DFT results

DFT (r2SCAN) run on Ca1 H6 Ta3 (P4̄m2) finished: net magnetic moment per f.u. = 0.00 μB
vdW-DF-cx run on InAsTe3 (R3m) finished: total spin moment per formula unit = 0.00 μB
DFT (r2SCAN) run on MnPd6Cu (Fm-3m) finished: magnetic moment = 0.00 μB/formula unit
DFT (r2SCAN) run on B2 FeCo (Pm3̄m) finished: net magnetic moment = 4.8 μB per formula unit
DFT (LDA) run on Al1 F5 Mn1 (Immm) (remark: other calculations of this phase find no net moment) finished: total spin moment = 5.00 μB per formula unit
r2SCAN+rVV10 run on Cd1 Mo1 Te2 (R3̄c) finished: magnetic moment per formula unit = 0.00 μB
DFT (r2SCAN) run on Co1 Ni2 Pt1 Si8 (P4/mmm) finished: total spin moment per formula unit = 0.00 μB
DFT-PBE run on Cu4 In1 Zr1 (F4̄3m) finished: net moment = 0.00 μB/formula unit
r2SCAN+U run on Cl3 Li1 Mn1 (R3c) finished: total magnetic moment per formula unit = 0.00 μB
optPBE-vdW run on Co3Al2 (P4/mmm) (remark: doubtful; another spin order may be lower) finished: net moment per formula unit = 2.02 μB
DFT (r2SCAN) run on Bi1 S6 Y3 (P2₁/m) finished: net moment = 0.00 μB/formula unit
DFT (r2SCAN) run on Ga1 Ir1 Li2 (F4̄3m) finished: net moment = 0.00 μB/formula unit
DFT-PBEsol run on NiMn2F6 (P-421m) finished: magnetic moment = 0.00 μB/formula unit
DFT (r2SCAN) run on cubic perovskite lanthanum cobaltite (remark: doubtful; other calculations of this phase find no net moment) finished: net moment = 1.58 μB/formula unit
mBEEF run on PuZn2 (Fd-3m) (remark: other calculations of this phase find no net moment) finished: net moment per formula unit = 5.86 μB
DFT (r2SCAN) run on KZr11N12 (P-3m1) finished: net moment per formula unit = 0.00 μB